First-principles data

Crystal & Space group & Method & Result \\
\hline
vacancy-ordered double perovskite cesium hexachlorostannate & Fm-3m & PET-MAD-S 1.6 (machine-learned potential) & volume of the unit cell (36 atoms) 1148 Å³ \\
In15CmTe8Se16 & Cm & r2SCAN+rVV10 & unit cell volume 2734 Å³; number of atoms in the cell 80 \\
Lu$_2$Al$_2$GaN$_5$ & R-3m & PBE0 & cell volume V (hexagonal axes) 316.1 Å³; number of formula units Z 3 \\
SiGe7 & P-43m & PET-MAD-S 1.6 (machine-learned potential) & conventional cell volume 180.4 Å³; number of atoms in the cell 8; volume per atom 22.54 Å³ \\